Simulation summary

Within r2SCAN+U, m = 4 monophosphate tungsten bronze W2O4(PO4) is found to have a density of 5.73 g/cm3.
Within DFT-r2SCAN, InB (R-3m, #166) is found to have a density of 6.40 g/cm3, an E_compound − E_competing phases of 370 meV atom⁻¹, an E_coh per atom of 3.92 eV per atom and a density of states at the Fermi level of 0.31 per eV per atom.
LiPt (P-6m2) was studied in r2SCAN+D4, where its density equals 12.46 g/cm3 and its density of states at the Fermi level equals 0.279 per eV per atom.
BiCoMn2O6 (P2_1/c, #14) was studied in r2SCAN+U+rVV10, where its density equals 7.03 g/cm3 and its E_compound − E_competing phases equals 62 meV atom⁻¹.
Zr6RuIn2 (P-62m, #189) was studied in DFT-r2SCAN, where its density equals 7.383 g/cm3, its mean NN distance equals 2.877 Å, its unit-cell edge length a equals 8.182 Å, its cell parameter along the c axis equals 3.406 Å and its mean Ru-site bond distance (CN = 6) equals 2.666 Å.
PtSnO4 (P2/c, #13) was studied in DFT-r2SCAN, where its density equals 9.20 g/cm3, its E_compound − E_competing phases equals 60 meV atom⁻¹ and its E_coh per atom equals 4.57 eV per atom.
W2CuPt (P4/mmm) was studied in DFT-r2SCAN, where its density equals 17.84 g/cm3, its mean NN distance equals 2.661 Å, its unit-cell edge length a equals 3.763 Å, its cell parameter along the c axis equals 4.118 Å and its mean Cu-site bond distance (CN = 12) equals 2.746 Å.
Within r2SCAN+U, LT-lithium cobalt oxide is found to have a density of 5.13 g/cm3 and an E_compound − E_competing phases of -56 meV atom⁻¹. In experiments on LiCoO2 (layered rhombohedral, R-3m), the density is 5.05 g/cm³.
Within a learned potential, Si26.2Sc6.5Ti1.7O65.6 glass is found to have a density of 2.403 g/cm3, an atom density of 67.000 atoms/nm³ and a mean coordination number (CN) of cations of 4.260.
Within DFT-r2SCAN, SrHfSnS5 (C2/m) is found to have a density of 4.86 g/cm3, an E_compound − E_competing phases of 23 meV atom⁻¹ and an E_coh per atom of 4.75 eV per atom.
a-ZrO₂-TiO₂-Al₂O₃ (molar ratio 87.6:9.3:3.1) was studied in r2SCAN+rVV10 (remark: a learned potential made the glass), where its density equals 5.323 g/cm3, its E equals 145.579 GPa, its cation coordination number (mean) equals 6.465, its mean bond distance equals 2.108 Å and its per-atom formation energy equals -3.608 eV per atom.
Y2NbVO8 (I-4m2, #119) was studied in DFT-HSE06, where its density equals 4.485 g/cm3, its mean NN distance equals 1.854 Å, its unit-cell edge length a equals 7.178 Å, its cell parameter along the c axis equals 6.461 Å, its mean bond length at the V site for 4-fold coordination equals 1.702 Å and its mean bond length at the Nb site for 4-fold coordination equals 1.829 Å.
Sr2LaRhO6 (P21/c) was studied in DFT-r2SCAN, where its density equals 5.83 g/cm3.
Within DFT-r2SCAN, MnTi2O6 (I4_1/amd, #141) is found to have a density of 4.13 g/cm3 and an E_coh per atom of 6.14 eV per atom.
Within r2SCAN+rVV10, Sr3Au (Cmcm) is found to have a density of 4.72 g/cm3.
Within DFT-PBEsol, zinc silicon nitride (R3m, #160) is found to have a density of 4.821 g/cm3, a mean NN distance of 1.779 Å, a unit-cell edge length a of 3.059 Å, a cell parameter along the c axis of 15.49 Å and a mean Si-site bond distance (CN = 4) of 1.821 Å.